Formula  Space group  Functional  Remark  Result
La2CuSiN4  P-1  r²SCAN  -  total magnetic moment 0.00 μB/formula unit
Ti2Cu3  P4/nmm  SOGGA  -  total spin moment 0.32 μB/formula unit
MnZnSe2  P-4m2  HSE06  not the ground state  magnetic moment 5.0 μB/formula unit
Zn4H2SCl4  Cmc2_1  r²SCAN  -  total spin moment per formula unit 0.00 μB
TiMn2B4  Immm  r²SCAN  -  magnetic moment 4.6 μB/formula unit
CuAgSn2Zn2Mn2Se8  C2  HSE06  another spin order may be lower  total magnetic moment per formula unit 8.36 μB
AlMoO4  C2/m  HSE06  -  total magnetic moment per formula unit 0.00 μB
Cd2BeTe3  Pna2_1  r2SCAN+rVV10  -  total magnetic moment per formula unit 0.00 μB
Li2HfTiRh2GeSi  R3m  r2SCANh  -  magnetic moment 0.00 μB per formula unit
MgIn2GeN4  Pc  r²SCAN  -  net magnetic moment 0.00 μB per formula unit
RbNbS2  P6_3/mmc  PBE  -  total spin moment per formula unit 0.00 μB
BaMg4Sn2  P4_2/mnm  r²SCAN  -  magnetic moment 0.00 μB/formula unit
Na2MgMnF7  Imma  r²SCAN  another spin order may be lower  magnetic moment 3.99 μB per formula unit
MnFe2Pd3Ni3  R32  AM05  another spin order may be lower  net magnetic moment 12.31 μB per formula unit
CoCu5  P-3m1  PBEsol  another spin order may be lower  net magnetic moment 1.55 μB per formula unit
Pd4Zn3Si  P4/mmm  PBEsol  -  magnetic moment 0.00 μB per formula unit